SrCaTi2Ge2O10 [P21] | r2SCAN meta-GGA | entropy of lattice vibrations at 50 K: 16 J/(mol K) | entropy of lattice vibrations at 100 K: 69 J/(mol K) | entropy of lattice vibrations at 200 K: 192 J/(mol K) | entropy of lattice vibrations at 298 K: 299 J/(mol K) | entropy of lattice vibrations at 600 K: 534 J/(mol K) | entropy of lattice vibrations at 1000 K: 728 J/(mol K)
In3GaP4 [P-43m] | r2SCAN meta-GGA | entropy of lattice vibrations at 50 K: 29.6 J/(mol K) | entropy of lattice vibrations at 100 K: 82.4 J/(mol K) | entropy of lattice vibrations at 200 K: 174.4 J/(mol K) | entropy of lattice vibrations at 298 K: 241.6 J/(mol K) | entropy of lattice vibrations at 600 K: 373.6 J/(mol K) | entropy of lattice vibrations at 1000 K: 473.6 J/(mol K)